[r2SCAN meta-GGA] CoNi₂Ir₈ (space group C2/m, monoclinic): magnitude of ms(Co) with SOC = 1.93 Bohr magnetons, magnitude of ms(Ni) with SOC = 0.49 Bohr magnetons
[r2SCAN+rVV10] Tl₂ReCl₄F₂ (space group C2/m, monoclinic): magnitude of ms(Re) with SOC = 1.32 Bohr magnetons